1. BaB2SiTe6 in P1, triclinic: r²SCAN (remark: doubtful) hole mass (harmonic mean over directions) 0.503 m_e
2. CuLuOTe in P4/nmm, tetragonal: vdW-DF2 hole mass (harmonic mean over directions) 0.483 m_e
3. WV2O8 in Cmm2, orthorhombic, +0.5% (001) biaxial strain: PBEsol hole mass (harmonic mean over directions) 1.884 m_e, energy relative to the unstrained cell 0.696 meV/atom, mean in-plane stress, positive in tension 2.020 GPa
4. SnBr2I2 in C2/c, at 2 GPa: LDA (remark: doubtful) hole mass (harmonic mean over directions) 1.312 m_e
5. CsScTe2 in R-3m: r²SCAN hole mass (harmonic mean over directions) 0.328 m_e
6. CaOF in C2/m, +2.4% biaxial strain in the (001) plane: HSE06 (remark: doubtful) hole mass (harmonic mean over directions) 6.585 m_e
7. CaSrBa2P2O in Cmme, orthorhombic: r²SCAN hole mass (harmonic mean over directions) 0.345 m_e, energy relative to the Immm order -7.889 meV/atom
8. PbSrTeO6 in P312, trigonal: HSE06 (remark: doubtful) hole mass (harmonic mean over directions) 5.390 m_e